Calculated properties

At the r²SCAN+rVV10 level, NaGaTe₂ [I-42d] shows a unit cell volume (16 atoms) of 526.1 Å³.

At the GGA-PBEsol level, Ba₂CuAgCd₂S₅ [Cm] shows a unit cell volume of 498.1 Å³ and a number of atoms in the cell of 22.

According to DFT-LDA, Mg4RhNi [P4/mmm] has a unit cell volume of 96.22 Å³, a number of atoms in the cell of 6 and a volume per atom of 16.04 Å³.

According to r²SCAN, TaHfC₂ [P4/mmm] has a unit cell volume of 46.86 Å³ and a number of formula units Z of 1.

According to DFT-LDA, Ba₂TaSnO₆ [Fm-3m] has a unit cell volume (40 atoms) of 579.1 Å³ and a volume per atom of 14.48 Å³.

According to r²SCAN+D4, 1T-HfTe2 [P-3m1] has a unit cell volume (Z = 1) of 94.44 Å³.

At the PET-MAD-S 1.6 (machine-learned potential) level, Tl₂HfSe₃ [P2₁/m] shows a unit cell volume of 343.7 Å³ and a number of formula units Z of 2.

At the GGA-PBEsol level, CuPSe [Pmn2₁] shows a unit cell volume of 102.0 Å³ and a number of formula units Z of 2.

At the PET-OMat-S (machine-learned potential) level, SnPdTe₂S₂ [P2/m] shows a unit cell volume of 152.4 Å³ and a number of atoms in the cell of 6.

According to r²SCAN, Zn₈Al [R-3m] has a unit cell volume (hexagonal axes) of 393.1 Å³, a number of atoms in the cell of 27 and a volume per atom of 14.56 Å³.

According to r²SCAN, Sr-122 (SrFe₂As₂) [P2/c] has a unit cell volume (10 atoms) of 211.1 Å³ and a volume per atom of 21.11 Å³.

At the r²SCAN level, Ti₃CrCo₂ [Cmmm] shows a unit cell volume of 162.7 Å³ and a number of formula units Z of 2.

According to OFR2, Zn₇Sb [P-6m2] has a unit cell volume of 133.4 Å³ and a number of atoms in the cell of 8.

At the r²SCAN level, CaCu4Al8 [I4/mmm] shows a unit cell volume (Z = 2) of 391.3 Å³ and a volume per atom of 15.05 Å³.

At the HSE level, NaTlTi₄(PO₄)₆ [R-3] shows a unit cell volume (hexagonal axes, Z = 3) of 1392 Å³ and a volume per atom of 12.89 Å³.

At the PBE+D3 level, In₃GaAs₄ [P-43m] shows a unit cell volume of 218.8 Å³ and a number of formula units Z of 1.